DFT results

1. C6 Si3 Ti2 V1 (space group #156), under an applied pressure of 6 GPa: r²SCAN relative change in volume ΔV/V$_0$ -2.843 %
2. C13H11Br2N2Sb (space group Cm), at 8 GPa: r²SCAN (remark: doubtful: two programs disagree under PBEsol) relative change in volume ΔV/V$_0$ -28.60 %
3. S1 Se1 Zr1 (space group #156), under an applied pressure of 1.5 GPa: r²SCAN+D3(BJ) relative change in volume ΔV/V$_0$ -4.030 %